Formula; Symmetry; Method; Result
Y2ScInN; No. 123; DFT-r2SCAN; resistivity times mean free path along worst axis 22.0 ×10⁻¹⁶ Ω m²
Cs3Ta14W8Sn2Sb4; C2/m; r2SCAN+rVV10; bulk modulus 52 GPa